formula; space group; system; functional; remark; result
B20 PtAl; P213; +0.5% uniaxial strain along [110]; DFT-LDA; -; DOS within ~0.2 eV of EF 0.209 states/eV per atom
Zn2Si; Fm-3m; -2% biaxial strain in the (001) plane; HSE; -; "DOS within ~0.2 eV of EF 0.165 states/eV per atom; average electron speed at the Fermi level 10.22 10⁵ m/s; E_strain 5.612 meV/atom; average in-plane stress (tensile positive) -2.630 GPa"
Cu2Nb; Immm; -; GGA-PBEsol; -; "DOS within ~0.2 eV of EF 0.546 states/eV per atom; average electron speed at the Fermi level 3.972 10⁵ m/s; intraband plasma frequency ωp (isotropic average) 5.261 eV; directionally averaged resistivity–mean free path product 11.49 10⁻¹⁶ Ω m²"
Cr4W4Ta; I4/mmm; -; GGA-PBEsol; -; DOS within ~0.2 eV of EF 0.554 states/eV per atom
PtCoFe; P63/mmc; -; DFT-LDA; -; "DOS within ~0.2 eV of EF 0.574 states/eV per atom; DOS spin polarization near EF -47.26 %; maximum local spin moment 2.669 μB"
Au2Al; P21/m; -; GGA-PBEsol; -; DOS within ~0.2 eV of EF 0.219 states/eV per atom
Ni3Sr2; Immm; (100)-oriented surface, 4.2 Å film; r²SCAN; -; DOS within ~0.2 eV of EF 1.595 states/eV per atom
SnPdSc; P-62m; +2% uniaxial strain along [0001], other dimensions held; v2-sregTM; -; DOS within ~0.2 eV of EF 0.372 states/eV per atom
full-Heusler SnNi2Hf; -; (110)-oriented surface, 8.8 Å film; r2SCAN+rVV10; -; DOS within ~0.2 eV of EF 0.673 states/eV per atom
Sn4AuRu; P4/mmm; -; r2SCAN+SOC; -; DOS within ~0.2 eV of EF 0.350 states/eV per atom
dizirconium silicide; I4/mmm; (100)-oriented surface, 9.7 Å film; HSE; -; DOS within ~0.2 eV of EF 0.772 states/eV per atom
rhombohedral NiLaO3; -; -; r2SCAN+SOC; -; DOS within ~0.2 eV of EF 0.298 states/eV per atom
TiNbRh4Al2; Pmm2; on the lattice of TiNbCo4Al2; LAK; doubtful: the average over energy may be far from the value at the Fermi level itself, and can even change the other way; DOS within ~0.2 eV of EF 0.563 states/eV per atom
AgSrBa2; P4/mmm; -; optB88-vdW; -; "DOS within ~0.2 eV of EF 1.034 states/eV per atom; average electron speed at the Fermi level 2.998 10⁵ m/s; intraband plasma frequency ωp (isotropic average) 2.890 eV; Drude plasma frequency for light polarized in the basal plane 2.887 eV; unscreened plasma frequency along c 2.894 eV; directionally averaged resistivity–mean free path product 22.73 10⁻¹⁶ Ω m²"
In2CuAgNi2; P3m1; -; DFT-LDA; -; DOS within ~0.2 eV of EF 0.457 states/eV per atom
SrAg5In; I-4m2; -; AM05; -; DOS within ~0.2 eV of EF 0.366 states/eV per atom